At the r2SCAN+U level, LiPuO2(PO4) (P-1, triclinic) shows an opposite-spin valence band edge below the VBM of 0.05 eV and an E_CBM(opposite spin) − E_CBM of 0.33 eV. According to r2SCAN+U+rVV10, K3Na3VI8 (R-3m, rhombohedral) has an opposite-spin valence band edge below the VBM of 0.73 eV and an E_CBM(opposite spin) − E_CBM of 0.86 eV. At the r2SCAN+U level, VP2O7 (P21, monoclinic) shows an opposite-spin valence band edge below the VBM of 1.09 eV and an E_CBM(opposite spin) − E_CBM of 0.84 eV. According to r2SCAN+rVV10, C11H12Cl4CuN2 (C2/c) has an opposite-spin valence band edge below the VBM of 0.08 eV and an E_CBM(opposite spin) − E_CBM of 1.19 eV.